Computed values

We ran DFT (r2SCAN) on tetragonal Ge2 Hf1 Ni9 (space group P4/mmm, no. 123) and found that its avg. Bader charge (Hf) is 1.59 e, its avg. Bader charge (Ni) is -0.22 e and its avg. Bader charge (Ge) is 0.20 e. When tetragonal La2O2Se (lanthanum oxyselenide) (space group I4/mmm, no. 139) is calculated with DFT (r2SCAN), the avg. Bader charge (La) is 2.04 e, the avg. Bader charge (O) is -1.34 e and the avg. Bader charge (Se) is -1.39 e. When tetragonal H7 Mg2 Na3 (space group I4/mmm, no. 139) is calculated with DFT (r2SCAN), the avg. Bader charge (Na) is 0.87 e, the avg. Bader charge (Mg) is 1.66 e and the avg. Bader charge (H) is -0.84 e. We ran DFT (r2SCAN) on Y2PdPt (space group Pmn21) and found that its avg. Bader charge (Y) is 1.69 e, its avg. Bader charge (Pd) is -1.46 e and its avg. Bader charge (Pt) is -1.93 e. When orthorhombic Cl1 Hg2 In1 (space group Cmcm, no. 63) is calculated with r²SCAN+rVV10, the avg. Bader charge (Hg) is -0.03 e, the avg. Bader charge (In) is 0.79 e and the avg. Bader charge (Cl) is -0.73 e. We ran DFT (r2SCAN) on tetragonal As2 Ba1 Co1 Ru1 (space group I-4m2, no. 119) and found that its avg. Bader charge (Ba) is 1.31 e, its avg. Bader charge (Co) is 0.11 e, its avg. Bader charge (Ru) is -0.19 e and its avg. Bader charge (As) is -0.62 e. When tetragonal In2 Mg1 Rh2 (space group P4/mbm, no. 127) is calculated with DFT (r2SCAN), the avg. Bader charge (Mg) is 1.53 e, the avg. Bader charge (Rh) is -1.13 e and the avg. Bader charge (In) is 0.36 e. When C26H26F2O2Ti (space group C2) is calculated with r²SCAN+rVV10, the avg. Bader charge (Ti) is 2.04 e, the avg. Bader charge (H) is 0.07 e, the avg. Bader charge (C) is 0.00 e, the avg. Bader charge (O) is -1.17 e and the avg. Bader charge (F) is -0.72 e. When Y3CTe2 (space group C2/c) is calculated with r²SCAN+rVV10, the avg. Bader charge (Y) is 1.72 e, the avg. Bader charge (C) is -2.32 e and the avg. Bader charge (Te) is -1.43 e. We ran DFT (r2SCAN) on rhombohedral Hf1 La2 Mg1 O6 (space group R-3, no. 148) and found that its avg. Bader charge (La) is 2.13 e, its avg. Bader charge (Mg) is 1.76 e, its avg. Bader charge (Hf) is 2.63 e and its avg. Bader charge (O) is -1.44 e. When tetragonal ordered Mg0.5Zn0.5Au (space group P4/mmm, no. 123) is calculated with DFT (r2SCAN), the avg. Bader charge (Mg) is 1.63 e, the avg. Bader charge (Au) is -1.10 e and the avg. Bader charge (Zn) is 0.57 e. When trigonal Al1 Fe8 Ta2 Ti1 (space group P3m1, no. 156) is calculated with DFT (r2SCAN), the avg. Bader charge (Ti) is 1.36 e, the avg. Bader charge (Ta) is 0.81 e, the avg. Bader charge (Fe) is -0.50 e and the avg. Bader charge (Al) is 1.06 e.